Compound & Symmetry & Method & Remark & Result \\
\hline
In$_{2}$Sr$_{6}$O & Fm$\bar{3}$m, cubic & r²SCAN & - & reflectance (450 nm) 53 %; reflectance (550 nm) 45 %; reflectance (633 nm) 46 %; reflectance (650 nm) 46 % \\
amorphous As33Se67 & - & r2SCAN+rVV10 & a learned potential made the glass; this method failed its lab check; its conductivities tend to be low & Allen-Feldman thermal conductivity (600 K) 0.156 W/(m K) \\